DFT results

| Compound | Symmetry | Method | Remark | Result |
|---|---|---|---|---|
| ordered Cd$_{0.5}$Hg$_{0.5}$S | P3m1 | DFT-PBEsol | - | unit cell volume (4 atoms) 100.8 Å³; volume per atom 25.19 Å³ |
| orthorhombic CuO$_2$Sr | - | SG4 | - | unit cell volume 226.3 Å³; number of atoms in the cell 16 |
| Ca$_6$Cd$_3$In$_2$Mg | I4mm | SOGGA | - | cell volume V (24 atoms) 655.6 Å³ |
| BiHf$_2$Sb | P4mm | DFT-r2SCAN | - | volume of the conventional unit cell 100.9 Å³; number of atoms in the cell 4 |
| GaInMg$_4$Rh$_6$ | I4/mmm | HSEsol | - | volume of the unit cell 345.1 Å³; number of formula units Z 2 |
| Ba2SbTaO6 | Fm-3m | TPSS | - | volume of the unit cell 621.2 Å³; number of atoms in the cell 40 |
| Ta3Hg2C2 | R-3m | DFT-r2SCAN | - | unit cell volume (hexagonal axes) 316.9 Å³; number of atoms in the cell 21 |
| Mg3Mn2HgS6 | P3m1 | DFT-HSE06 | not the ground state | unit cell volume 278.9 Å³; number of formula units Z 1; volume per atom 23.24 Å³ |
| xenon difluoride (XeF$_2$) | I4/mmm | rVV10 | - | cell volume V (Z = 2) 123.5 Å³; volume per atom 20.58 Å³ |
| wurtzite ZnS | P63mc | PBE+D3(BJ) | - | conventional cell volume 78.33 Å³; number of formula units Z 2 |
| Sc6IrRh3Sn2 | I4mm | SevenNet-0 (machine-learned potential) | - | unit cell volume 454.9 Å³; number of formula units Z 2 |
| CoNi$_2$Si$_6$ | I4/mmm | PET-OMat-S (machine-learned potential) | - | volume of the unit cell 234.8 Å³; number of atoms in the cell 18 |